CaBr₂ (calcium bromide) (space group P3̄m1, #164) by r²SCAN+rVV10 → unit cell volume (Z = 1) 96.45 Å³, volume per atom 32.15 Å³